{"compound": "Ba2CaB6O12", "space_group": "R-3", "method": "MACE-MPA-0 (machine-learned potential)", "cell volume V (hexagonal axes, 63 atoms) [Å³]": 833.8}
{"compound": "K₄Pd(PO₄)₂", "space_group": "#12", "method": "HSE06", "volume of the unit cell [Å³]": 513.9, "number of formula units Z": 2, "volume per atom [Å³]": 17.13}